body-centered cubic Na(110) on cubic PtSn2(110), lattice match 4 | r2SCAN+rVV10 | work of separation W_sep 1.11 J m⁻² | shortest film–substrate distance 2.86 angstrom | contact potential across the interface -1.60 eV
3C-Ag(100) on cubic CaS(100) | r2SCAN+rVV10 (remark: this method failed a lab check: work of separation) | work of separation W_sep 0.775 J m⁻²
body-centered cubic W(110) on hexagonal AlN(11-20) | r2SCAN+rVV10 (remark: this method failed a lab check: work of separation) | work of separation W_sep 2.53 J m⁻²
cubic RbBr(110) on PuBr3-type DyCl3(010) | r2SCAN+rVV10 | work of separation W_sep 0.17 J m⁻² | shortest film–substrate distance 3.39 angstrom | interface dipole (ID) -0.04 eV
cubic ZrB12(110) on rhombohedral BiI3(01-12) | r2SCAN+rVV10 (remark: this method failed a lab check: work of separation) | work of separation W_sep 1.02 J m⁻²
Rh(001) on Sr-ended SrZrO3(101) (orthorhombic perovskite structure) | r2SCAN+rVV10 (remark: this method failed a lab check: a work of adhesion's change between two substrates) | work of separation W_sep 1.43 J m⁻² | work of adhesion Wad (at most 2γ_metal) 1.43 J m⁻² | contact angle 122 deg
F-43m BP(110) on F-43m YPtSb(110) | r2SCAN+rVV10 | work of separation W_sep 1.85 J m⁻² | shortest film–substrate distance 2.30 angstrom | interface dipole (ID) 1.45 eV
tetragonal ZnSiAs2(110) on cubic Mg2Si(110) | r2SCAN+rVV10 | work of separation W_sep 1.28 J m⁻² | shortest film–substrate distance 2.43 angstrom | interface dipole (ID) 0.73 eV
tetragonal MoSi2(001) on tetragonal BaWO4(001) | r2SCAN+rVV10 (remark: this method failed a lab check: work of separation) | work of separation W_sep 0.95 J m⁻²
Pm-3m NiAl(110) on Fm-3m Na2S(111) | r2SCAN+rVV10 (remark: this method failed a lab check: work of separation) | work of separation W_sep 0.55 J m⁻²
cubic ScAs(100) on orthorhombic InS(100) | r2SCAN+rVV10 (remark: this method failed a lab check: work of separation) | work of separation W_sep 0.31 J m⁻²
orthorhombic Mo2C(101) on orthorhombic PdGe(011) | r2SCAN+rVV10 | work of separation W_sep 3.65 J m⁻² | shortest film–substrate distance 2.16 angstrom | contact potential across the interface -0.643 eV